First-principles data

| Compound | Symmetry | Functional | Remark | Result |
|---|---|---|---|---|
| GaAl4AsSb4 | Cm | DFT (PBEsol) | - | unit-cell volume 556.1 Å³; number of formula units Z 2 |
| YCoBi2 | P4/nmm | DFT (PBEsol) | - | volume of the unit cell 184.5 Å³; number of atoms in the cell 8 |
| TaNb3As6P2 | Cm | DFT (PBE) | - | volume of the conventional unit cell 428.4 Å³; number of formula units Z 2 |
| CuGaCl4 | P-42c | r2SCAN+rVV10 | - | conventional cell volume 282.8 Å³; number of atoms in the cell 12 |
| C12H17NO4 | C2/c | r2SCAN+rVV10 | - | unit cell volume 1172 Å³; number of formula units Z 4 |
| Zr5TiGa2C2 | Amm2 | DFT (r2SCAN) | - | cell volume V 345.1 Å³; number of formula units Z 2 |
| galena (lead sulfide) | Fm-3m | LAK | - | volume of the unit cell 227.5 Å³; number of formula units Z 4 |
| KLiTe | P4/nmm | DFT (r2SCAN) | - | cell volume V 180.4 Å³; number of atoms in the cell 6; volume per atom 30.06 Å³ |
| Ga2AlP3 | P63mc | MACE-MPA-0 (machine-learned potential) | - | volume of the conventional unit cell (12 atoms) 251.5 Å³; volume per atom 20.96 Å³ |
| Ni7PdCu2Ag2 | P1 | MACE-MPA-0 (machine-learned potential) | - | unit-cell volume 151.6 Å³; number of atoms in the cell 12; volume per atom 12.63 Å³ |
| ordered Ga0.5Al0.5P | R3m | hybrid DFT (HSE06) | - | unit-cell volume (hexagonal axes) 491.2 Å³; number of atoms in the cell 24; volume per atom 20.47 Å³ |
| K2NiH6 | Fm-3m | r2SCAN+rVV10 | - | unit-cell volume 484.6 Å³; number of atoms in the cell 36; volume per atom 13.46 Å³ |
| IrCuAl6 | P4/mmm | OFR2 | - | cell volume V 114.2 Å³; number of formula units Z 1; volume per atom 14.28 Å³ |
| BaSrHf2N4 | P21/m | DFT (r2SCAN) | - | cell volume V (16 atoms) 275.8 Å³ |
| brucite MgH2O2 | - | r2SCAN+rVV10 | - | volume of the unit cell 38.67 Å³; number of atoms in the cell 5 |
| Zn2SeS | P-4m2 | DFT (r2SCAN) | - | unit cell volume 84.44 Å³; number of formula units Z 1 |
| Ba4IrS6 | R-3c | MACE-MPA-0 (machine-learned potential) | - | volume of the unit cell (hexagonal axes, 66 atoms) 1851 Å³ |
| CaCd3Ru2Zn6 | R3m | PET-OMAD-S (machine-learned potential) | - | unit cell volume (hexagonal axes) 584.3 Å³; number of formula units Z 3; volume per atom 16.23 Å³ |
| YN (yttrium nitride) | Cmcm | DFT (PBE) | - | cell volume 133.4 Å³; number of formula units Z 4; volume per atom 16.68 Å³ |
| Ca6MgZn2 | Immm | DFT (r2SCAN) | - | unit cell volume (Z = 4) 1183 Å³ |
| CsK3Au2As2 | Pm | DFT (PBEsol) | - | cell volume V 244.7 Å³; number of formula units Z 1 |
| FeAl3 (iron trialuminide) | P42/mnm | EAM (force field) | - | unit cell volume (16 atoms) 284.2 Å³ |
| CrCo5 | C2/m | MACE-MPA-0 (machine-learned potential) | - | cell volume V 130.1 Å³; number of formula units Z 2; volume per atom 10.84 Å³ |
| Sn8Ge3Pb5 | Pm | DFT (PBEsol) | - | unit cell volume (Z = 1) 546.8 Å³ |
| YRe2GeC | Cmcm | PET-OMat-S (machine-learned potential) | - | unit cell volume 326.0 Å³; number of atoms in the cell 20; volume per atom 16.30 Å³ |
| BaMgBiH | P4/nmm | PET-OMat-S (machine-learned potential) | - | unit cell volume (8 atoms) 216.4 Å³; volume per atom 27.05 Å³ |
| Sc2RhIr | Fm-3m | DFT (PBEsol) | - | cell volume 259.0 Å³; number of atoms in the cell 16 |
| Rh4Co | I4/m | DFT (PBEsol) | - | volume of the conventional unit cell 129.6 Å³; number of formula units Z 2 |
| BaIrSnO6 | P312 | rev-vdW-DF2 | not the ground state | conventional cell volume 143.1 Å³; number of formula units Z 1 |
| Ni15CuAl4 | P4/mmm | DFT (r2SCAN) | - | unit-cell volume 218.2 Å³; number of formula units Z 1 |
| TaPt2Al3 | P4/mmm | DFT (PBEsol) | - | volume of the unit cell 89.83 Å³; number of atoms in the cell 6; volume per atom 14.97 Å³ |
| NaBiTeSe | R3m | r2SCAN+rVV10 | - | cell volume (hexagonal axes) 350.0 Å³; number of atoms in the cell 12; volume per atom 29.17 Å³ |